At the rigid-ion Morse (force field) level, Al2O3 (alumina) (R-3) shows a volume of the unit cell (hexagonal axes) of 258.8 Å³ and a number of atoms in the cell of 30.
According to r²SCAN, La2Zr2O7 (lanthanum zirconate) (Fd-3m) has a volume of the unit cell (88 atoms) of 1265 Å³ and a volume per atom of 14.37 Å³.
According to PBE, SrPd2AsP (I4mm) has a volume of the unit cell of 191.6 Å³ and a number of formula units Z of 2.
According to r²SCAN, Mg8MnIn7F40 (C2) has a volume of the unit cell of 1449 Å³ and a number of atoms in the cell of 112.
According to PET-OMat-S (machine-learned potential), AuBiS (P1) has a volume of the unit cell of 170.9 Å³, a number of atoms in the cell of 6 and a volume per atom of 28.49 Å³.
At the r²SCAN level, SrGeO3 (strontium germanate) (C2/c) shows a volume of the unit cell of 602.8 Å³ and a number of atoms in the cell of 40.
According to GAM, HfZrCS (R3m) has a volume of the unit cell (hexagonal axes) of 181.5 Å³, a number of atoms in the cell of 12 and a volume per atom of 15.13 Å³.
According to r²SCAN+rVV10, KBeGaAs2 (I-4m2) has a volume of the unit cell of 216.5 Å³ and a number of atoms in the cell of 10.
According to r²SCAN, AcCuPb (P6_3/mmc) has a volume of the unit cell of 169.3 Å³ and a number of formula units Z of 2.
At the r²SCAN+U level, SrNdCrO4 (I4mm) shows a volume of the unit cell (Z = 2) of 182.0 Å³.
At the PBEsol level, NiIn2 (Fm-3m) shows a volume of the unit cell (12 atoms) of 230.3 Å³.
According to r²SCAN, CdZn2TeIBr3 (C222_1) has a volume of the unit cell (32 atoms) of 1078 Å³.
At the r²SCAN level, ScPd4Cu (Cmmm) shows a volume of the unit cell (Z = 2) of 179.5 Å³ and a volume per atom of 14.96 Å³.
According to PBEsol, BaSrCd2Sb2Br2 (P2/m) has a volume of the unit cell of 521.3 Å³ and a number of atoms in the cell of 16.
At the r²SCAN+D3 level, rock-salt ytterbium arsenide shows a volume of the unit cell of 188.9 Å³, a number of atoms in the cell of 8 and a volume per atom of 23.61 Å³.
According to PET-OMat-S (machine-learned potential), VNi2Al (Fm-3m) has a volume of the unit cell of 193.6 Å³, a number of formula units Z of 4 and a volume per atom of 12.10 Å³.